According to r2SCAN meta-GGA, As2 Eu1 O4 (C2/m) has a net moment of 0.00 μB/formula unit.
At the r2SCAN meta-GGA level, Ga2 Ni1 Pt5 (Pbam) shows a net moment of 1.40 μB/formula unit.
According to r2SCAN meta-GGA, Be1 Pd7 (R3) has a net moment of 0.00 μB/formula unit.
At the r2SCAN+U level, Mn₅(HAsO₄)₂(AsO₄)₂·4H₂O (C2/c) shows a net moment of 5.00 μB/formula unit.
According to r2SCAN+rVV10, Ag2 Cl6 Pd1 (R3̄) has a net moment of 0.00 μB/formula unit.
At the r2SCAN meta-GGA level, Li4IrCu (P6/mmm) shows a net moment of 0.00 μB/formula unit.
According to MGGAC, Cu2 Mn1 Pt1 (I4/mmm) has a net moment of 4.42 μB/formula unit.
At the vdW-DF3-opt2 level, Co1 Zr2 (I4/mcm) shows a net moment of 0.00 μB/formula unit.
According to DFT-LDA, B1 C1 Fe1 (P6̄m2) (remark: another spin order may be lower) has a net moment of 2.65 μB/formula unit.
At the r2SCAN meta-GGA level, Co2 Hf1 V1 (P4/mmm) (remark: another spin order may be lower) shows a net moment of 3.23 μB/formula unit.
At the r2SCAN+U level, Ba2 Co3 F10 (C2/m) shows a net moment of 0.00 μB/formula unit.
At the r2SCAN meta-GGA level, B2 Co7 Fe8 (P4/mbm) shows a net moment of 34.97 μB/formula unit.
According to r2SCAN meta-GGA, Li3 S4 V1 (P4̄3m) has a net moment of 0.00 μB/formula unit.
According to r2SCAN meta-GGA, N2 S1 Zr2 (P3̄m1) has a net moment of 0.00 μB/formula unit.
According to r2SCAN+U, monoclinic WO₂ (remark: the magnetic order is undecided) has a net moment of 0.00 μB/formula unit.
According to r2SCAN meta-GGA, B6 Co1 V2 (R3̄m) has a net moment of 0.00 μB/formula unit.